r2SCAN+rVV10 predicts that a-Si₀.₅₉B₀.₄₁O₁.₇₉ (remark: a learned potential made the glass; the cells have voids) has a S_vib at room temperature of 1.67 k_B per atom and a zero-point energy (ZPE) of 115 meV atom⁻¹.

DFT-r2SCAN gives VFe₂Ru [F-43m] a convex hull distance ΔE_hull of 36 meV atom⁻¹, an atomisation energy per atom of 5.22 eV/atom, a DOS at the Fermi level of 0.36 per eV per atom, a band-structure Sommerfeld coefficient γ_band of 3.40 mJ/(mol K²) and a mass density of 8.65 g/cc.

r2SCAN+rVV10 gives K₃NbS₄ [Pnma] a constant-volume heat capacity at 50 K of 76.0 J/(mol K), a constant-volume heat capacity at 100 K of 132.0 J/(mol K), a constant-volume heat capacity at 200 K of 170.4 J/(mol K), a constant-volume heat capacity at 298 K of 184.0 J/(mol K), a constant-volume heat capacity at 600 K of 195.2 J/(mol K) and a constant-volume heat capacity at 1000 K of 197.6 J/(mol K).

DFT-r2SCAN predicts that V2NiRh3 [Cmmm] has a convex hull distance ΔE_hull of 5 meV atom⁻¹, an atomisation energy per atom of 5.43 eV/atom, a DOS at the Fermi level of 0.73 per eV per atom, a band-structure Sommerfeld coefficient γ_band of 10.38 mJ/(mol K²) and a mass density of 10.01 g/cc.

DFT-r2SCAN predicts that Zr₀.₇₁Ta₀.₁₉Cu₀.₁ metallic glass (remark: a learned potential made the glass; some cells are partly ordered) has a S_vib at room temperature of 4.86 k_B per atom and a zero-point energy (ZPE) of 23.7 meV atom⁻¹.

DFT-r2SCAN gives Mg₂Pt [I4/mcm] a vibrational entropy at 50 K of 9.9 J/(mol K), a vibrational entropy at 100 K of 31.8 J/(mol K), a vibrational entropy at 200 K of 69.9 J/(mol K), a vibrational entropy at 298 K of 96.6 J/(mol K), a vibrational entropy at 600 K of 146.7 J/(mol K) and a vibrational entropy at 1000 K of 184.5 J/(mol K).

DFT-r2SCAN gives BaPt3Ge2 [C2/m] a convex hull distance ΔE_hull of 72 meV atom⁻¹, an atomisation energy per atom of 5.17 eV/atom, a DOS at the Fermi level of 0.44 per eV per atom, a band-structure Sommerfeld coefficient γ_band of 6.24 mJ/(mol K²), a mass density of 11.86 g/cc and a formation energy E_f calculated with spin–orbit coupling (SOC) of -0.668 eV/atom.

DFT-r2SCAN gives V [Im-3m] (started as bcc) an average linear thermal expansion coefficient at room temperature of 8.101 10⁻⁶/K, a mode-averaged Grüneisen parameter at room temperature of 1.553, an isobaric heat capacity C_p at room temperature of 24.65 J/(mol K) and an entropy (298.15 K) of 30.64 J/(mol K). In experiments on it, the linear thermal expansion coefficient is 8.5 10⁻⁶/K (273 to 1473 K), the Grüneisen parameter is 1.29 (at normal volume (V/V0 = 1)), the heat capacity is 25.7 J/(mol K) (bcc) and the standard entropy is 28.9 J/(mol K) (bcc, 298 K).

DFT-r2SCAN gives ScNi₄Al [F-43m] a convex hull distance ΔE_hull of 32 meV atom⁻¹, an atomisation energy per atom of 4.84 eV/atom, a DOS at the Fermi level of 0.75 per eV per atom, a band-structure Sommerfeld coefficient γ_band of 10.56 mJ/(mol K²) and a mass density of 6.76 g/cc.

PBEsol+DMFT gives a (100) slab of Pd₂Ni [I4/mmm] (t_film = 5.4 Å) an electronic heat capacity coefficient of 24.324 mJ/(mol K²).

DFT-r2SCAN gives Sr₆CaHf(BO₃)₆ [R-3] a constant-volume heat capacity at 50 K of 109 J/(mol K), a constant-volume heat capacity at 100 K of 272 J/(mol K), a constant-volume heat capacity at 200 K of 448 J/(mol K), a constant-volume heat capacity at 298 K of 544 J/(mol K), a constant-volume heat capacity at 600 K of 691 J/(mol K) and a constant-volume heat capacity at 1000 K of 752 J/(mol K).

PBEsol+DMFT predicts that Mg2Zr2Mn [I4/mmm] has an electronic heat capacity coefficient of 9.845 mJ/(mol K²).

r2SCAN+rVV10 gives Mg₂Ga₂Se₃S₂ [P-3m1] a vibrational entropy at 50 K of 27.0 J/(mol K), a vibrational entropy at 100 K of 90.0 J/(mol K), a vibrational entropy at 200 K of 200.7 J/(mol K), a vibrational entropy at 298 K of 279.0 J/(mol K), a vibrational entropy at 600 K of 429.3 J/(mol K) and a vibrational entropy at 1000 K of 541.8 J/(mol K).

DFT-r2SCAN gives GaCrS₃ [C2/c] a vibrational entropy at 50 K of 8.5 J/(mol K), a vibrational entropy at 100 K of 34.0 J/(mol K), a vibrational entropy at 200 K of 87.0 J/(mol K), a vibrational entropy at 298 K of 128.0 J/(mol K), a vibrational entropy at 600 K of 209.0 J/(mol K) and a vibrational entropy at 1000 K of 271.5 J/(mol K).

DFT-r2SCAN predicts that Cu₂NiSi [I-4m2] has a convex hull distance ΔE_hull of 70 meV atom⁻¹, an atomisation energy per atom of 4.46 eV/atom, a DOS at the Fermi level of 0.39 per eV per atom, a band-structure Sommerfeld coefficient γ_band of 3.72 mJ/(mol K²) and a mass density of 7.98 g/cc.

DFT-r2SCAN gives LaNiGe₂Si [I4mm] a convex hull distance ΔE_hull of 42 meV atom⁻¹, an atomisation energy per atom of 4.84 eV/atom, a DOS at the Fermi level of 0.22 per eV per atom, a band-structure Sommerfeld coefficient γ_band of 2.60 mJ/(mol K²) and a mass density of 6.79 g/cc.

DFT-r2SCAN gives Ho₅Si₃B [P6₃/mcm] a convex hull distance ΔE_hull of 160 meV atom⁻¹, a DOS at the Fermi level of 0.73 per eV per atom, a band-structure Sommerfeld coefficient γ_band of 15.48 mJ/(mol K²) and a mass density of 7.78 g/cc.

DFT-r2SCAN gives MgAu2Al [P63/mmc] a convex hull distance ΔE_hull of 0.0 meV atom⁻¹, an atomisation energy per atom of 3.57 eV/atom, a DOS at the Fermi level of 0.21 per eV per atom, a band-structure Sommerfeld coefficient γ_band of 1.96 mJ/(mol K²), a mass density of 10.35 g/cc and a formation energy E_f calculated with spin–orbit coupling (SOC) of -0.560 eV/atom.

PBEsol+DMFT gives a (100) slab of V₂O₃ [C2/m] (t_film = 9.9 Å) an electronic heat capacity coefficient of 8.850 mJ/(mol K²).

r2SCAN+rVV10 gives Ga₄SnSb₂Se [I-42m] a constant-volume heat capacity at 50 K of 73.6 J/(mol K), a constant-volume heat capacity at 100 K of 137.6 J/(mol K), a constant-volume heat capacity at 200 K of 179.2 J/(mol K), a constant-volume heat capacity at 298 K of 189.6 J/(mol K), a constant-volume heat capacity at 600 K of 196.8 J/(mol K) and a constant-volume heat capacity at 1000 K of 198.4 J/(mol K).

DFT-r2SCAN predicts that CaZr₂Ir₂ [I4/mmm] has a convex hull distance ΔE_hull of 2 meV atom⁻¹, an atomisation energy per atom of 6.32 eV/atom, a DOS at the Fermi level of 0.70 per eV per atom, a band-structure Sommerfeld coefficient γ_band of 8.30 mJ/(mol K²), a mass density of 8.99 g/cc and a formation energy E_f calculated with spin–orbit coupling (SOC) of -0.771 eV/atom.

DFT-r2SCAN predicts that perovskite NaZnF₃ has a constant-volume heat capacity at 50 K of 21.0 J/(mol K), a constant-volume heat capacity at 100 K of 58.5 J/(mol K), a constant-volume heat capacity at 200 K of 96.5 J/(mol K), a constant-volume heat capacity at 298 K of 110.0 J/(mol K), a constant-volume heat capacity at 600 K of 120.5 J/(mol K) and a constant-volume heat capacity at 1000 K of 123.5 J/(mol K).

DFT-r2SCAN gives Hf2C [Fd-3m] a frequency of the lowest Γ-point optical mode (negative values denote imaginary frequencies) of 126.8 1/cm, an average linear thermal expansion coefficient at room temperature of 4.598 10⁻⁶/K, a mode-averaged Grüneisen parameter at room temperature of 1.028, an isobaric heat capacity C_p at room temperature of 62.31 J/(mol K) and an entropy (298.15 K) of 79.77 J/(mol K).

DFT-PBEsol predicts that MgIn₂GeN₄ [I-42m] has a frequency of the lowest Γ-point optical mode (negative values denote imaginary frequencies) of 138.1 1/cm, an average linear thermal expansion coefficient at room temperature of 4.114 10⁻⁶/K, a mode-averaged Grüneisen parameter at room temperature of 0.780, an isobaric heat capacity C_p at room temperature of 148.88 J/(mol K) and an entropy (298.15 K) of 151.04 J/(mol K).

r2SCAN+U gives SrMn₂(PO₄)₂ [R-3] a constant-volume heat capacity at 50 K of 43 J/(mol K), a constant-volume heat capacity at 100 K of 105 J/(mol K), a constant-volume heat capacity at 200 K of 181 J/(mol K), a constant-volume heat capacity at 298 K of 225 J/(mol K), a constant-volume heat capacity at 600 K of 286 J/(mol K) and a constant-volume heat capacity at 1000 K of 309 J/(mol K).

PBEsol+DMFT predicts that infinite-layer LaNiO₂ has an electronic heat capacity coefficient of 24.868 mJ/(mol K²).

a learned potential, harmonic, on a structure that the potential relaxed and DFT didn't predicts that (NO)(PF6) [P1] has a MLIP ratio of the top to the bottom of the first phonon gap (1 if gapless) of 1.08, a vibrational zero-point energy calculated with a machine learning force field of 84.0 meV atom⁻¹ and a vibrational entropy at 298 K from a machine-learning potential of 205.2 J/(mol K).

PET-OMAD-S (machine-learned potential) predicts that cubic double perovskite Ba₂MgWO₆ has a frequency of the lowest Γ-point optical mode (negative values denote imaginary frequencies) of 115.9 1/cm, an average linear thermal expansion coefficient at room temperature of 10.99 10⁻⁶/K, a mode-averaged Grüneisen parameter at room temperature of 1.693, an isobaric heat capacity C_p at room temperature of 204.5 J/(mol K) and an entropy (298.15 K) of 226.8 J/(mol K). When it is measured, the linear thermal expansion coefficient is 12 10⁻⁶/K (cubic perovskite, 298 to 1473 K).

DFT-r2SCAN predicts that CrMnRh₂ [Cmmm] has an atomisation energy per atom of 4.69 eV/atom, a DOS at the Fermi level of 0.87 per eV per atom, a band-structure Sommerfeld coefficient γ_band of 8.24 mJ/(mol K²) and a mass density of 9.55 g/cc.

r2SCAN+rVV10 gives a-Ge₀.₄₉Te₀.₃₂Sb₀.₁₉ (remark: a learned potential made the glass) a S_vib at room temperature of 5.17 k_B per atom and a zero-point energy (ZPE) of 23.5 meV atom⁻¹.

DFT-r2SCAN predicts that Na₄BiPu₃S₈ [R-3m] has a constant-volume heat capacity at 50 K of 123 J/(mol K), a constant-volume heat capacity at 100 K of 261 J/(mol K), a constant-volume heat capacity at 200 K of 354 J/(mol K), a constant-volume heat capacity at 298 K of 378 J/(mol K), a constant-volume heat capacity at 600 K of 394 J/(mol K) and a constant-volume heat capacity at 1000 K of 397 J/(mol K).

r2SCAN+U predicts that CuCr₃O₈ [C2/m] has a vibrational entropy at 50 K of 12 J/(mol K), a vibrational entropy at 100 K of 50 J/(mol K), a vibrational entropy at 200 K of 140 J/(mol K), a vibrational entropy at 298 K of 218 J/(mol K), a vibrational entropy at 600 K of 391 J/(mol K) and a vibrational entropy at 1000 K of 535 J/(mol K).